Compound; Space group; Method; Result
Be1 Ca3 N2 O1; P4/mmm; PBEsol; conventional cell volume (7 atoms) 97.66 Å³
6R-tantalum diselenide; -; r2SCAN+D3(BJ); "conventional cell volume (hexagonal axes) 394.0 Å³; number of formula units Z 6"